Calculated properties

silver mercury sulfide (AgHgS) (Cmcm, #63) by PET-OMAD-S (machine-learned potential) => lowest optical phonon at the zone centre (negative if imaginary) -40.04 cm⁻¹